First-principles data

We ran r2SCAN on Na2WO4 (Cmcm) and found that its volume of the conventional unit cell (Z = 4) is 419.4 Å³ and its volume per atom is 14.98 Å³.
When TaNbN2 (Imm2) is calculated with SevenNet-l3i5 (machine-learned potential), the volume of the conventional unit cell is 88.00 Å³ and the number of atoms in the cell is 8.
We ran PET-OMAD-S (machine-learned potential) on ZnInSn (P4/nmm) and found that its volume of the conventional unit cell is 139.6 Å³ and its number of atoms in the cell is 6.
When LiGe (I4_1/a) is calculated with r2SCAN, the volume of the conventional unit cell is 546.2 Å³ and the number of formula units Z is 16.
We ran HSE06 on Si5C (P3m1) and found that its volume of the conventional unit cell (Z = 1) is 99.97 Å³.
We ran r2SCAN on SrScCmO4 (Cmc21) and found that its volume of the conventional unit cell (28 atoms) is 402.4 Å³ and its volume per atom is 14.37 Å³.
When V2GeO (R3m) is calculated with r2SCAN, the volume of the conventional unit cell (hexagonal axes) is 136.0 Å³, the number of formula units Z is 3 and the volume per atom is 11.33 Å³.
We ran r2SCAN+rVV10 on Sr4PbSe5 (I4/m) and found that its volume of the conventional unit cell is 603.2 Å³, its number of formula units Z is 2 and its volume per atom is 30.16 Å³.
We ran SevenNet-0 (machine-learned potential) on ScInO3 (R-3) and found that its volume of the conventional unit cell (hexagonal axes, Z = 6) is 379.3 Å³.
When Zr4AgCu (I422) is calculated with EAM (force field), the volume of the conventional unit cell is 240.3 Å³, the number of formula units Z is 2 and the volume per atom is 20.03 Å³.
When MgCd3Te4 (Pmm2) is calculated with PET-MAD-S 1.6 (machine-learned potential), the volume of the conventional unit cell is 278.2 Å³, the number of formula units Z is 1 and the volume per atom is 34.78 Å³.
When Pt2AgCd (I4/mmm) is calculated with r2SCAN, the volume of the conventional unit cell (Z = 2) is 132.3 Å³.
We ran r2SCAN+rVV10 on TlMgAsO4·6H2O (Pmn2_1) and found that its volume of the conventional unit cell (Z = 2) is 479.0 Å³.
When platinum monogermanide (F-43m) is calculated with LDA, the volume of the conventional unit cell is 166.4 Å³ and the number of atoms in the cell is 8.
When CdMgSSe (Pmm2) is calculated with PBEsol, the volume of the conventional unit cell (8 atoms) is 202.5 Å³.
When Ca3MgMo4O16 (C2) is calculated with r2SCAN, the volume of the conventional unit cell is 592.2 Å³, the number of formula units Z is 2 and the volume per atom is 12.34 Å³.